Compound & Space group & System & Functional & Work function [eV] \\
\hline
TiIr2 & Cmmm & (010) surface, 5.9 Å film & optB88-vdW & 4.7 \\
Ru4Al3B2 & P4/mmm & (210) surface, ending in Ru over Al & DFT-r2SCAN & 4.3 \\
Cu$_{2}$SnTe$_{3}$ & No. 44 & (010) surface & r²SCAN+rVV10 & 4.5 \\
D019 MoIr$_{3}$ & - & (0001) surface, 6.6 Å film & DFT-HSE06 & 5.5 \\
Cr$_{4}$Pd & No. 139 & (103) surface & r²SCAN+rVV10 & 4.1 \\
LiGe & R-3m & (20-25) surface & DFT-r2SCAN & 3.3 \\
DyAl3 & - & (111) film, about 7 Å thick, with Li for the outermost Dy & DFT-r2SCAN & 4.0 \\
Ag2Sn & - & (100) film, about 7 Å thick, with Zr for the outermost Sn & N12 & 3.4 \\
La$_{3}$BiS$_{2}$ & No. 164 & (11$\bar{2}$0) surface, 8.6 Å film & r²SCAN+SOC & 2.7 \\
FeCo$_{3}$Ga$_{4}$ & No. 123 & (001) surface, top layer Ga, then Co, Ga, Co, Ga and Co & DFT-r2SCAN & 4.1 \\
Ni$_{7}$Ge$_{4}$ & No. 63 & (150) surface, no spin & DFT-r2SCAN & 4.8 \\
La$_{2}$Mn$_{3}$ZnGe$_{4}$ & No. 132 & (100) surface & DFT-r2SCAN & 3.5 \\
MoAl$_{5}$ & No. 182 & (10$\bar{1}$1) surface & DFT-r2SCAN & 4.3 \\
C15 SrPt$_{2}$ & - & (110) surface, top layer SrPt, then Pt & DFT-r2SCAN & 2.8 \\
Tb$_{3}$Pd$_{7}$P$_{4}$ & No. 12 & (010) surface, top layer Tb$_{3}$Pd$_{7}$P$_{4}$, then Tb$_{3}$Pd$_{7}$P$_{4}$ & DFT-r2SCAN & 4.1 \\
BaSrZn$_{2}$Sn$_{2}$ & No. 164 & (0001) surface, top layer half a plane of Sr, then ZnSn & DFT-r2SCAN & 1.6 \\